First-principles data

ordered In₁.₅Al₀.₅O₃ [R3̄], cobalt at the indium position (Co_{In}) by r2SCAN with HSE06 band edges (remark: further charges may be stable) → (2+/+) charge transition level above the VBM 0.63 eV, (2+/+) charge transition level below the CBM 2.71 eV, (+/0) charge transition level above the VBM 1.21 eV, (+/0) charge transition level below the CBM 2.12 eV, (0/-) charge transition level above the VBM 2.42 eV, (0/-) charge transition level below the CBM 0.92 eV
amorphous Al₅₀N₅₀, carbon interstitial (Cᵢ), average over sites by r²SCAN (remark: the same calculation in HSE06 failed its lab check in oxides; a learned potential made the glass) → (2+/0) charge transition level above the VBM 1.24 eV, (0/2-) charge transition level above the VBM 1.85 eV, (0/3-) charge transition level above the VBM 2.19 eV
Mg₃BN₃ (magnesium boronitride) [P4/mmm], beryllium at the boron position (Be_{B}) by HSE06 → (0/-) charge transition level above the VBM 0.06 eV, (0/-) charge transition level below the CBM 1.20 eV
wolframite-type scandium orthotantalate [P2/c], tantalum-on-scandium antisite defect (Ta_{Sc}) by HSE06 (remark: further charges may be stable) → (2+/+) charge transition level above the VBM 4.56 eV, (2+/+) charge transition level below the CBM 1.27 eV, (+/0) charge transition level above the VBM 5.06 eV, (+/0) charge transition level below the CBM 0.76 eV, (0/2-) charge transition level above the VBM 5.54 eV, (0/2-) charge transition level below the CBM 0.28 eV
SrCaSi [Pnma], strontium vacancy defect (Vac_{Sr}) by HSE06 (remark: further charges may be stable) → (2+/2-) charge transition level above the VBM 0.13 eV, (2+/2-) charge transition level below the CBM 0.73 eV
sillimanite (Al₂SiO₅), aluminum-on-silicon antisite defect (Al_{Si}) by HSE06 → (0/-) charge transition level above the VBM 1.50 eV, (0/-) charge transition level below the CBM 5.57 eV
Cu₂CdSnSe₂S₂ [Fmm2], copper vacancy defect (Vac_{Cu}) by HSE06 → (0/-) charge transition level above the VBM 0.05 eV, (0/-) charge transition level below the CBM 0.81 eV
AgCuCdSnSe4 [I-4], Sb on Sn's site by r2SCAN+rVV10 with HSE06 band edges → (+/0) charge transition level above the VBM 0.45 eV, (+/0) charge transition level below the CBM 0.16 eV